AlVCl6 (space group R-3, no. 148) by SCAN → largest spin moment on one atom 1.886 μB
WSSe monolayer (S side down)/NbS2 interface by r2SCAN+rVV10 → unrelaxed work of separation 0.322 J/m², spacing 3.21 Å, work function of the contact 6.30 eV, change of vacuum level on adding the sheet -1.20 eV